First-principles data

BaHSI (R3m) by r²SCAN => high-frequency dielectric constant 3.29
Pr4O4Se3 (Amm2) by r²SCAN => high-frequency dielectric constant 7.17, minimum optical phonon frequency at q = 0 47 cm^-1, frequency of the highest optical mode at the Γ point (LO–TO splitting included) 519 cm^-1, mean polar phonon frequency 79 cm^-1
CuNaO (I4/mmm) by r²SCAN => high-frequency dielectric constant 4.35, min. optical phonon freq. 75 cm^-1, frequency of the highest optical mode at the Γ point (LO–TO splitting included) 645 cm^-1, in-phase vibration frequency of Na and its periodic replicas 210 cm^-1
brannerite-type V2ZnO6 by PBEsol => high-frequency dielectric constant 6.03, minimum optical phonon frequency at q = 0 70 cm^-1, frequency of the highest optical mode at the Γ point (LO–TO splitting included) 956 cm^-1, total bandwidth of hyperbolic dispersion 634 cm^-1